Within r²SCAN, tetragonal Al₂Be₂Co₃Cu₂ [I4/mmm] is found to have a formation energy of -0.3 eV per atom.